AgPN2 (I-42d) | PET-OMAD-S (machine-learned potential) | E_f: -0.2 eV per atom
Nb3Al5 (Fmm2) | AM05 | E_f: -0.2 eV per atom